Calculated properties

half-Heusler GdPdBi (at T = 300 K) was studied in r2SCAN+rVV10, where its phonon thermal conductivity equals 6.7 W/m-K, its isotope-pure lattice thermal conductivity (LTC) equals 6.8 W/m-K, its lattice thermal conductivity at a grain size of 100 nm equals 4.3 W/m-K, its phonon thermal diffusivity D_ph equals 4.1 mm²/s, its ρc_v equals 1.62 MJ/(m³ K) and its heat-capacity-weighted relative anharmonic linewidth (% of phonon frequency) equals 0.78.
Y₂HfO₅ in Cmcm (at T = 600 K) was studied in r2SCAN, where its κ_lat (a axis) equals 5.4 W/m-K, its lattice thermal conductivity κ_l in the b direction equals 3.7 W/m-K and its κ_lat (c axis) equals 5.6 W/m-K.
TaMnIrAl in F4̄3m (at T = 300 K) was studied in r2SCAN, where its phonon thermal conductivity equals 28 W/m-K, its isotope-pure lattice thermal conductivity (LTC) equals 29 W/m-K, its lattice thermal conductivity at a grain size of 100 nm equals 14 W/m-K, its phonon thermal diffusivity D_ph equals 11 mm²/s, its ρc_v equals 2.67 MJ/(m³ K) and its heat-capacity-weighted relative anharmonic linewidth (% of phonon frequency) equals 0.29.
Within r2SCAN, CaMgO₂ in Pmmn (at T = 300 K) is found to have a phonon thermal conductivity of 6.1 W/m-K, an isotope-pure lattice thermal conductivity (LTC) of 6.1 W/m-K, a lattice thermal conductivity at a grain size of 100 nm of 4.4 W/m-K, a phonon thermal diffusivity D_ph of 2.1 mm²/s, a ρc_v of 2.87 MJ/(m³ K) and a heat-capacity-weighted relative anharmonic linewidth (% of phonon frequency) of 5.7.
ZrTeS₂ in P2₁/m (at T = 300 K) was studied in r2SCAN+rVV10, where its phonon thermal conductivity equals 6.4 W/m-K, its isotope-pure lattice thermal conductivity (LTC) equals 6.6 W/m-K, its lattice thermal conductivity at a grain size of 100 nm equals 4.0 W/m-K, its phonon thermal diffusivity D_ph equals 4.0 mm²/s, its ρc_v equals 1.63 MJ/(m³ K) and its heat-capacity-weighted relative anharmonic linewidth (% of phonon frequency) equals 1.5.
ZnMnTeO6 in P-31c (at 300 K) was studied in r2SCAN+U, where its phonon thermal conductivity equals 8.5 W/m-K, its isotope-pure lattice thermal conductivity (LTC) equals 8.6 W/m-K, its lattice thermal conductivity at a grain size of 100 nm equals 5.5 W/m-K, its phonon thermal diffusivity D_ph equals 3.1 mm²/s, its ρc_v equals 2.77 MJ/(m³ K) and its heat-capacity-weighted relative anharmonic linewidth (% of phonon frequency) equals 1.4.
Within r2SCAN+U+rVV10, CsCoCl₃ in P6₃/mmc (at T = 300 K) is found to have a κ_lat (a axis) of 0.95 W/m-K, a lattice thermal conductivity κ_l in the b direction of 0.95 W/m-K and a κ_lat (c axis) of 3.0 W/m-K.
Sr₃Ga₃SbSi₂O₁₄ in P321 (at T = 600 K) was studied in r2SCAN, where its phonon thermal conductivity equals 1.3 W/m-K, its isotope-pure lattice thermal conductivity (LTC) equals 1.3 W/m-K, its lattice thermal conductivity at a grain size of 100 nm equals 1.2 W/m-K, its phonon thermal diffusivity D_ph equals 0.45 mm²/s, its ρc_v equals 2.84 MJ/(m³ K) and its heat-capacity-weighted relative anharmonic linewidth (% of phonon frequency) equals 5.9.
Mo₂TeSe₃ in P3m1 (at T = 300 K) was studied in r2SCAN+rVV10, where its phonon thermal conductivity equals 26 W/m-K, its isotope-pure lattice thermal conductivity (LTC) equals 28 W/m-K, its lattice thermal conductivity at a grain size of 100 nm equals 12 W/m-K, its phonon thermal diffusivity D_ph equals 15 mm²/s, its ρc_v equals 1.76 MJ/(m³ K) and its heat-capacity-weighted relative anharmonic linewidth (% of phonon frequency) equals 0.34.
Within r2SCAN+U, La₅Mo₂O₁₂ in P1 (at T = 600 K) is found to have a phonon thermal conductivity of 2.4 W/m-K, an isotope-pure lattice thermal conductivity (LTC) of 2.4 W/m-K, a lattice thermal conductivity at a grain size of 100 nm of 2.0 W/m-K, a phonon thermal diffusivity D_ph of 0.94 mm²/s, a ρc_v of 2.52 MJ/(m³ K) and a heat-capacity-weighted relative anharmonic linewidth (% of phonon frequency) of 6.2.
Within r2SCAN+rVV10, Pd₃As₂S₈ in P3̄m1 (at T = 600 K) is found to have a κ_lat (a axis) of 1.1 W/m-K, a lattice thermal conductivity κ_l in the b direction of 1.1 W/m-K and a κ_lat (c axis) of 1.1 W/m-K.
PrOBr in P4/nmm (at T = 600 K) was studied in r2SCAN+rVV10, where its κ_lat (a axis) equals 3.7 W/m-K, its lattice thermal conductivity κ_l in the b direction equals 3.7 W/m-K and its κ_lat (c axis) equals 1.0 W/m-K.
Within r2SCAN+rVV10, Sr4SiP4 in P42/nmc (at 300 K) is found to have a κ_lat (a axis) of 4.2 W/m-K, a lattice thermal conductivity κ_l in the b direction of 4.2 W/m-K and a κ_lat (c axis) of 4.3 W/m-K.
Within r2SCAN+rVV10, Ca₂Al₂Se₅ in P3̄m1 (at T = 600 K) is found to have a phonon thermal conductivity of 3.7 W/m-K, an isotope-pure lattice thermal conductivity (LTC) of 3.8 W/m-K, a lattice thermal conductivity at a grain size of 100 nm of 2.8 W/m-K, a phonon thermal diffusivity D_ph of 2.3 mm²/s, a ρc_v of 1.58 MJ/(m³ K) and a heat-capacity-weighted relative anharmonic linewidth (% of phonon frequency) of 2.5.
ZrSn₂Se₄ in Pbam (at T = 300 K) was studied in r2SCAN+rVV10, where its phonon thermal conductivity equals 1.2 W/m-K, its isotope-pure lattice thermal conductivity (LTC) equals 1.3 W/m-K, its lattice thermal conductivity at a grain size of 100 nm equals 1.1 W/m-K, its phonon thermal diffusivity D_ph equals 0.88 mm²/s, its ρc_v equals 1.40 MJ/(m³ K) and its heat-capacity-weighted relative anharmonic linewidth (% of phonon frequency) equals 2.8.
Mg₂Ga₂SeS₄ in P3̄m1 (at T = 300 K) was studied in r2SCAN+rVV10, where its phonon thermal conductivity equals 9.2 W/m-K, its isotope-pure lattice thermal conductivity (LTC) equals 9.5 W/m-K, its lattice thermal conductivity at a grain size of 100 nm equals 5.8 W/m-K, its phonon thermal diffusivity D_ph equals 5.1 mm²/s, its ρc_v equals 1.81 MJ/(m³ K) and its heat-capacity-weighted relative anharmonic linewidth (% of phonon frequency) equals 1.5.
half-Heusler TbPtSb (at T = 300 K) was studied in r2SCAN, where its phonon thermal conductivity equals 5.0 W/m-K, its isotope-pure lattice thermal conductivity (LTC) equals 5.0 W/m-K, its lattice thermal conductivity at a grain size of 100 nm equals 3.4 W/m-K, its phonon thermal diffusivity D_ph equals 3.0 mm²/s, its ρc_v equals 1.69 MJ/(m³ K) and its heat-capacity-weighted relative anharmonic linewidth (% of phonon frequency) equals 0.99.
Within r2SCAN+rVV10, Ga2TeS2 in I41md (at 600 K) is found to have a phonon thermal conductivity of 2.1 W/m-K, an isotope-pure lattice thermal conductivity (LTC) of 2.1 W/m-K, a lattice thermal conductivity at a grain size of 100 nm of 1.2 W/m-K, a phonon thermal diffusivity D_ph of 1.3 mm²/s, a ρc_v of 1.59 MJ/(m³ K) and a heat-capacity-weighted relative anharmonic linewidth (% of phonon frequency) of 2.7.
Within r2SCAN+rVV10, Zn₂P₂S₆ in C2/m (at T = 300 K) is found to have a κ_lat (a axis) of 1.7 W/m-K, a lattice thermal conductivity κ_l in the b direction of 1.6 W/m-K and a κ_lat (c axis) of 1.4 W/m-K.
MoO(PO₄) in Cc (at T = 300 K) was studied in r2SCAN+U, where its κ_lat (a axis) equals 7.3 W/m-K, its lattice thermal conductivity κ_l in the b direction equals 3.4 W/m-K and its κ_lat (c axis) equals 6.4 W/m-K.
Within r2SCAN+rVV10, Ba₂SeF₂ in I4/mmm (at T = 300 K) is found to have a phonon thermal conductivity of 4.1 W/m-K, an isotope-pure lattice thermal conductivity (LTC) of 4.2 W/m-K, a lattice thermal conductivity at a grain size of 100 nm of 3.0 W/m-K, a phonon thermal diffusivity D_ph of 2.5 mm²/s, a ρc_v of 1.63 MJ/(m³ K) and a heat-capacity-weighted relative anharmonic linewidth (% of phonon frequency) of 1.9.
Within r2SCAN+rVV10, GeTeSe in C2/m (at T = 600 K) is found to have a lattice thermal conductivity κ_l in the b direction of 2.5 W/m-K.
InPSeS₃ in P1 (at T = 600 K) was studied in r2SCAN+rVV10, where its phonon thermal conductivity equals 1.4 W/m-K, its isotope-pure lattice thermal conductivity (LTC) equals 1.4 W/m-K, its lattice thermal conductivity at a grain size of 100 nm equals 1.1 W/m-K, its phonon thermal diffusivity D_ph equals 0.88 mm²/s, its ρc_v equals 1.60 MJ/(m³ K) and its heat-capacity-weighted relative anharmonic linewidth (% of phonon frequency) equals 3.3.
BiCrTeO6 in P-31c (at 300 K) was studied in r2SCAN+U, where its κ_lat (a axis) equals 7.1 W/m-K, its lattice thermal conductivity κ_l in the b direction equals 7.1 W/m-K and its κ_lat (c axis) equals 5.1 W/m-K.
CeScS₃ in Pnma (at T = 600 K) was studied in r2SCAN, where its phonon thermal conductivity equals 1.2 W/m-K, its isotope-pure lattice thermal conductivity (LTC) equals 1.2 W/m-K, its lattice thermal conductivity at a grain size of 100 nm equals 1.1 W/m-K, its phonon thermal diffusivity D_ph equals 0.67 mm²/s, its ρc_v equals 1.80 MJ/(m³ K) and its heat-capacity-weighted relative anharmonic linewidth (% of phonon frequency) equals 4.9.
Within r2SCAN, cubic CdO₂ in Pa3̄ (at T = 300 K) is found to have a phonon thermal conductivity of 9.8 W/m-K, an isotope-pure lattice thermal conductivity (LTC) of 10 W/m-K, a lattice thermal conductivity at a grain size of 100 nm of 5.9 W/m-K, a phonon thermal diffusivity D_ph of 3.6 mm²/s, a ρc_v of 2.69 MJ/(m³ K) and a heat-capacity-weighted relative anharmonic linewidth (% of phonon frequency) of 1.9.
Pb2OClF in Cmme (at 300 K) was studied in r2SCAN, where its κ_lat (a axis) equals 2.2 W/m-K, its lattice thermal conductivity κ_l in the b direction equals 0.85 W/m-K and its κ_lat (c axis) equals 1.4 W/m-K.
Within r2SCAN+rVV10, Sr₂MnHfSe₅ in Cmc2₁ (at T = 300 K) is found to have a κ_lat (a axis) of 1.8 W/m-K, a lattice thermal conductivity κ_l in the b direction of 0.76 W/m-K and a κ_lat (c axis) of 0.69 W/m-K.
orthorhombic NaMnO₂ (at T = 600 K) was studied in r2SCAN+U, where its phonon thermal conductivity equals 5.6 W/m-K, its isotope-pure lattice thermal conductivity (LTC) equals 5.6 W/m-K, its lattice thermal conductivity at a grain size of 100 nm equals 4.7 W/m-K, its phonon thermal diffusivity D_ph equals 1.6 mm²/s, its ρc_v equals 3.60 MJ/(m³ K) and its heat-capacity-weighted relative anharmonic linewidth (% of phonon frequency) equals 6.0.
CaIn₂As₂ in R3̄m (at T = 300 K) was studied in r2SCAN+rVV10, where its κ_lat (a axis) equals 5.7 W/m-K, its lattice thermal conductivity κ_l in the b direction equals 5.7 W/m-K and its κ_lat (c axis) equals 5.2 W/m-K.
AgP3O9 in C2221 (at 300 K) was studied in r2SCAN, where its κ_lat (a axis) equals 1.6 W/m-K, its lattice thermal conductivity κ_l in the b direction equals 1.9 W/m-K and its κ_lat (c axis) equals 1.6 W/m-K.
CaMg₂N₂ in P3̄m1 (at T = 300 K) was studied in r2SCAN, where its phonon thermal conductivity equals 15 W/m-K, its isotope-pure lattice thermal conductivity (LTC) equals 16 W/m-K, its lattice thermal conductivity at a grain size of 100 nm equals 10 W/m-K, its phonon thermal diffusivity D_ph equals 6.1 mm²/s, its ρc_v equals 2.48 MJ/(m³ K) and its heat-capacity-weighted relative anharmonic linewidth (% of phonon frequency) equals 1.6.